First-principles data

Ga1 Pt7 in Fm-3m was studied in GFN1-xTB (tight binding), where its volume of the unit cell (Z = 4) equals 529.0 Å³. Ga1 In1 Se2 in R3m was studied in r2SCAN+rVV10, where its unit cell volume (hexagonal axes) equals 322.0 Å³ and its number of formula units Z equals 3. AlGa2P2Sb in Cm was studied in PET-OMAD-S (machine-learned potential), where its unit cell volume equals 271.7 Å³ and its number of atoms in the cell equals 12. Within DFT (r2SCAN), Bi1 Cu6 Ga2 Sb1 in P-6m2 is found to have a unit cell volume (10 atoms) of 167.7 Å³.